Task: estimate the r²SCAN with HSE06 band edges result for Cl on O's site in CaPdP2O7 (Imma) (site 16j at 0.22 0.14 0.44).
Answer: (+/0) charge transition level above the VBM 1.04 eV and (+/0) charge transition level below the CBM 1.34 eV

Q: What does r²SCAN with HSE06 band edges give for the V(Nb) defect in Nb₃HfO₆ (R3̄, #148) (remark: further charges may be stable)?
A: The (+/0) charge transition level above the VBM is 0.52 eV, the (+/0) charge transition level below the CBM is 1.49 eV, the (0/-) charge transition level above the VBM is 0.91 eV, the (0/-) charge transition level below the CBM is 1.09 eV, the (-/2-) charge transition level above the VBM is 1.40 eV and the (-/2-) charge transition level below the CBM is 0.60 eV.

Q: What does hybrid DFT (HSE06) give for the Sr(Hf)-Ta(Hf) complex in ferroelectric orthorhombic hafnia (remark: the host may rearrange around Sr_Hf–Ta_Hf(+1))?
A: The (+/-) charge transition level above the VBM is 1.05 eV and the (+/-) charge transition level below the CBM is 5.03 eV.

Q: What does r²SCAN with HSE06 band edges give for the V(Ag) defect in Ag₃P₁₁ (Cm, #8) (2a position with (x, y, z) = (0, 0, 0)) (remark: From another starting structure this defect rearranged the whole cell, so a lower form exists, its energies are upper limits, and its levels may be wrong)?
A: The (0/-) charge transition level above the VBM is 0.04 eV and the (0/-) charge transition level below the CBM is 1.40 eV.